Crystal; Symmetry; Method; Result
tavorite LVPF (LiV(PO4)F); -; r²SCAN+U; "Cv(50 K) 13.6 J/(mol K); Cv(100 K) 48.8 J/(mol K); Cv(200 K) 104.8 J/(mol K); Cv(298 K) 136.0 J/(mol K); Cv(600 K) 176.0 J/(mol K); Cv(1000 K) 190.4 J/(mol K)"
monoclinic Ca3CuSi3; C2/m, No. 12; r²SCAN; "formation energy relative to the convex hull 5 meV per atom; atomization energy per atom 3.99 eV/atom; DOS at the Fermi level 0.23 per eV per atom; unrenormalized Sommerfeld coefficient γ0 3.85 mJ/(mol K²); calculated density 2.98 g/cm³"
monoclinic YBiO4; P2_1/c, No. 14; r²SCAN; "Cv(50 K) 20.4 J/(mol K); Cv(100 K) 52.8 J/(mol K); Cv(200 K) 96.6 J/(mol K); Cv(298 K) 118.8 J/(mol K); Cv(600 K) 140.4 J/(mol K); Cv(1000 K) 146.4 J/(mol K)"
tetragonal CrRh2Co; I4/mmm, No. 139; PBEsol+DMFT; Sommerfeld coefficient γ 35.388 mJ/(mol K²)